First-principles data

formula, space group, method, maximum polar-mode LO frequency ωLO [cm^-1]
potassium hexanitroruthenate(II) (K4Ru(NO2)6), R-3, r2SCAN, 1389